Computed values

CaNi2Ga3 intermetallic (space group P6/mmm, #191) was studied in DFT (r2SCAN), where its Bader volume averaged over Ca sites equals 13.4 Å3, its Bader volume averaged over Ni sites equals 14.9 Å3 and its Bader volume averaged over Ga sites equals 17.1 Å3. LaYMg2 (space group P4/mmm) was studied in DFT (r2SCAN), where its Bader volume averaged over La sites equals 32.6 Å3, its Bader volume averaged over Y sites equals 24.8 Å3 and its Bader volume averaged over Mg sites equals 30.2 Å3. BaNi2F8 (barium nickel fluoride) (space group C2, #5) was studied in r2SCAN+U, where its Bader volume averaged over Ba sites equals 24.4 Å3, its Bader volume averaged over Ni sites equals 7.1 Å3 and its Bader volume averaged over F sites equals 13.5 Å3. Within DFT (r2SCAN), La4CoNi3 intermetallic (space group Pmm2, #25) is found to have a Bader volume averaged over La sites of 24.1 Å3, a Bader volume averaged over Co sites of 21.2 Å3 and a Bader volume averaged over Ni sites of 21.2 Å3. Within DFT (r2SCAN), ordered Sr0.125Ca0.875 (space group Fm-3m, #225) is found to have a Bader volume averaged over Sr sites of 32.3 Å3 and a Bader volume averaged over Ca sites of 44.9 Å3. Within DFT (r2SCAN), NaCa2LaS4 (sodium calcium lanthanum sulfide) (space group P2/m, #10) is found to have a Bader volume averaged over Na sites of 9.3 Å3, a Bader volume averaged over Ca sites of 13.5 Å3, a Bader volume averaged over La sites of 21.1 Å3 and a Bader volume averaged over S sites of 33.9 Å3. Within r2SCAN+U, LaCrO4 (space group P21/c) is found to have a Bader volume averaged over La sites of 17.8 Å3, a Bader volume averaged over Cr sites of 7.6 Å3 and a Bader volume averaged over O sites of 14.2 Å3. Ca3Co2Ge4 (calcium cobalt germanide) (space group C2/m, #12) was studied in DFT (r2SCAN), where its Bader volume averaged over Ca sites equals 13.9 Å3, its Bader volume averaged over Co sites equals 16.2 Å3 and its Bader volume averaged over Ge sites equals 25.9 Å3. Within r2SCAN+rVV10, C9H11ClN4 (space group P-1, #2) is found to have a Bader volume averaged over C sites of 8.3 Å3, a Bader volume averaged over H sites of 6.7 Å3, a Bader volume averaged over N sites of 16.0 Å3 and a Bader volume averaged over Cl sites of 30.0 Å3. K2N6NiO12Sr (space group Fm-3, #202) was studied in r2SCAN+U, where its Bader volume averaged over K sites equals 20.3 Å3, its Bader volume averaged over Sr sites equals 15.9 Å3, its Bader volume averaged over Ni sites equals 9.2 Å3, its Bader volume averaged over N sites equals 7.8 Å3 and its Bader volume averaged over O sites equals 14.6 Å3. Ti4FeZn3 intermetallic (space group P4/mmm, #123) was studied in DFT (r2SCAN), where its Bader volume averaged over Ti sites equals 11.5 Å3, its Bader volume averaged over Fe sites equals 17.2 Å3 and its Bader volume averaged over Zn sites equals 18.7 Å3. RbY3Ag2Te6 (space group C2/m) was studied in r2SCAN+rVV10, where its Bader volume averaged over Rb sites equals 28.8 Å3, its Bader volume averaged over Ag sites equals 27.1 Å3, its Bader volume averaged over Y sites equals 16.5 Å3 and its Bader volume averaged over Te sites equals 47.3 Å3. Within r2SCAN+rVV10, K5BaI6 (space group C2/m) is found to have a Bader volume averaged over K sites of 22.9 Å3, a Bader volume averaged over Ba sites of 32.6 Å3 and a Bader volume averaged over I sites of 61.3 Å3. Within DFT (r2SCAN), Rb3RuO5 (space group P3121) is found to have a Bader volume averaged over Rb sites of 25.6 Å3, a Bader volume averaged over Ru sites of 10.7 Å3 and a Bader volume averaged over O sites of 17.1 Å3. Within DFT (r2SCAN), SmPdPb intermetallic (space group P-62m, #189) is found to have a Bader volume averaged over Sm sites of 19.5 Å3, a Bader volume averaged over Pd sites of 23.7 Å3 and a Bader volume averaged over Pb sites of 27.0 Å3. Within DFT (r2SCAN), Y2Au3Al6 intermetallic (space group P-62m, #189) is found to have a Bader volume averaged over Y sites of 16.3 Å3, a Bader volume averaged over Au sites of 37.0 Å3 and a Bader volume averaged over Al sites of 12.1 Å3. Sc4IrZn2Al intermetallic (space group R-3m, #166) was studied in DFT (r2SCAN), where its Bader volume averaged over Sc sites equals 11.5 Å3, its Bader volume averaged over Ir sites equals 31.0 Å3, its Bader volume averaged over Zn sites equals 21.4 Å3 and its Bader volume averaged over Al sites equals 25.3 Å3. SrCrN3 (space group P21/m) was studied in DFT (r2SCAN), where its Bader volume averaged over Sr sites equals 17.5 Å3, its Bader volume averaged over Cr sites equals 9.0 Å3 and its Bader volume averaged over N sites equals 14.0 Å3. Ca2ScMoO6 (calcium scandium molybdenum oxide) (space group P21/c, #14) was studied in r2SCAN+U, where its Bader volume averaged over Ca sites equals 11.6 Å3, its Bader volume averaged over Sc sites equals 8.2 Å3, its Bader volume averaged over Mo sites equals 9.2 Å3 and its Bader volume averaged over O sites equals 13.3 Å3. Within r2SCAN+U, K2NaUBr6 (potassium sodium uranium bromide) (space group P21/c, #14) is found to have a Bader volume averaged over K sites of 23.0 Å3, a Bader volume averaged over Na sites of 9.8 Å3, a Bader volume averaged over U sites of 22.7 Å3 and a Bader volume averaged over Br sites of 44.4 Å3. GeLiO5V (space group P21/m, #11) was studied in DFT (r2SCAN), where its Bader volume averaged over Li sites equals 3.0 Å3, its Bader volume averaged over Ge sites equals 7.7 Å3, its Bader volume averaged over V sites equals 7.0 Å3 and its Bader volume averaged over O sites equals 15.6 Å3. CGe2La2Mo2 (space group C2/m, #12) was studied in DFT (r2SCAN), where its Bader volume averaged over La sites equals 21.8 Å3, its Bader volume averaged over Mo sites equals 18.1 Å3, its Bader volume averaged over Ge sites equals 23.2 Å3 and its Bader volume averaged over C sites equals 14.6 Å3. Ir2LaMg3RhY2 (space group Amm2, #38) was studied in DFT (r2SCAN), where its Bader volume averaged over La sites equals 22.1 Å3, its Bader volume averaged over Y sites equals 16.2 Å3, its Bader volume averaged over Mg sites equals 7.1 Å3, its Bader volume averaged over Rh sites equals 40.9 Å3 and its Bader volume averaged over Ir sites equals 36.7 Å3. Ca3Al5 intermetallic (space group Cmcm, #63) was studied in DFT (r2SCAN), where its Bader volume averaged over Ca sites equals 15.5 Å3 and its Bader volume averaged over Al sites equals 29.1 Å3. HfIrGe (hafnium iridium germanide) (space group P-62m, #189) was studied in DFT (r2SCAN), where its Bader volume averaged over Hf sites equals 12.9 Å3, its Bader volume averaged over Ir sites equals 22.2 Å3 and its Bader volume averaged over Ge sites equals 15.8 Å3. Within DFT (r2SCAN), ZrTi2In4 intermetallic (space group I4/mmm, #139) is found to have a Bader volume averaged over Zr sites of 18.8 Å3, a Bader volume averaged over Ti sites of 13.3 Å3 and a Bader volume averaged over In sites of 25.1 Å3. mückeite (BiCuNiS3) was studied in DFT (r2SCAN), where its Bader volume averaged over Bi sites equals 23.7 Å3, its Bader volume averaged over Cu sites equals 13.0 Å3, its Bader volume averaged over Ni sites equals 12.3 Å3 and its Bader volume averaged over S sites equals 21.8 Å3. Within DFT (r2SCAN), La2NiRh3Ge4 (space group P-4m2) is found to have a Bader volume averaged over La sites of 20.8 Å3, a Bader volume averaged over Ni sites of 14.8 Å3, a Bader volume averaged over Rh sites of 20.0 Å3 and a Bader volume averaged over Ge sites of 16.9 Å3. C8H17ClF2N3O2P (space group P-1, #2) was studied in r2SCAN+rVV10, where its Bader volume averaged over F sites equals 15.6 Å3. Within r2SCAN+rVV10, MgCd2ZnTe4 (magnesium cadmium zinc telluride) (space group I-4, #82) is found to have a Bader volume averaged over Mg sites of 7.6 Å3, a Bader volume averaged over Cd sites of 24.4 Å3, a Bader volume averaged over Zn sites of 17.1 Å3 and a Bader volume averaged over Te sites of 46.7 Å3. Within DFT (r2SCAN), AuOSSb (space group P21, #4) is found to have a Bader volume averaged over Au sites of 28.6 Å3, a Bader volume averaged over Sb sites of 24.9 Å3, a Bader volume averaged over O sites of 15.5 Å3 and a Bader volume averaged over S sites of 23.1 Å3. Within DFT (r2SCAN), FePd6Au intermetallic (space group P4/mmm, #123) is found to have a Bader volume averaged over Fe sites of 10.6 Å3, a Bader volume averaged over Pd sites of 15.3 Å3 and a Bader volume averaged over Au sites of 17.4 Å3.